DFT results

Ag₆NpCl₁₂ (R3̄) was studied in r2SCAN+U, where its unit cell volume (hexagonal axes) equals 1436 Å³, its number of formula units Z equals 3 and its volume per atom equals 25.20 Å³. Within PBE+U, V2Pb2O6F (P1) is found to have a unit-cell volume of 306.5 Å³, a number of atoms in the cell of 22 and a volume per atom of 13.93 Å³.